Ag2 Cr2 O7 (C2/m, #12) was studied in SevenNet-0 (machine-learned potential), where its conventional cell volume equals 352.3 Å³ and its number of atoms in the cell equals 22.